Formula; Symmetry; Method; Remark; Result
CuAu5; P2/m; EAM (force field); -; unit-cell volume (Z = 1) 96.84 Å³
BaSrIn2Al2Te8; P422; HSE; -; "volume of the unit cell 513.3 Å³; number of formula units Z 1; volume per atom 36.66 Å³"
Cs2NiO2; I4/mmm; HSE; -; "unit cell volume 269.1 Å³; number of atoms in the cell 10"
SrTl; Pm-3m; SCAN; -; unit cell volume (Z = 1) 65.48 Å³
Zr4Mo4Al3Ga; Amm2; SOGGA11; -; conventional cell volume (24 atoms) 440.2 Å³
TiGeSi; C2/c; PET-OMAD-S (machine-learned potential); -; "volume of the unit cell 175.5 Å³; number of atoms in the cell 12"
Cs2LiInF6; Fm-3m; GGA-PBE; -; unit cell volume (Z = 4) 696.8 Å³
YFeCd5; P4/mmm; MACE-MPA-0 (machine-learned potential); not the ground state; "unit cell volume 160.0 Å³; number of atoms in the cell 7"